Task: estimate the r²SCAN result for LuZrCo2Si2 [P21/m].
Answer: unit cell volume 183.7 Å³, number of formula units Z 2 and volume per atom 15.31 Å³

Task: estimate the SevenNet-0 (machine-learned potential) result for PtZnSi [P4/nmm] (remark: doubtful: it relaxed to a cell whose proportions differ from the given one's by over 8%).
Answer: unit cell volume 102.7 Å³, number of atoms in the cell 6 and volume per atom 17.12 Å³

Q: What does N12 give for Nb2ZnAl3 [R-3m, #166]?
A: The unit cell volume (hexagonal axes, 18 atoms) is 270.2 Å³.

Task: estimate the r2SCAN+rVV10 result for Hg2AuAlTe4 [I-42m].
Answer: unit cell volume (16 atoms) 513.9 Å³ and volume per atom 32.12 Å³